Experiments find that CeIrIn5 (approximate value) has a Sommerfeld coefficient of 700 mJ/(mol K²).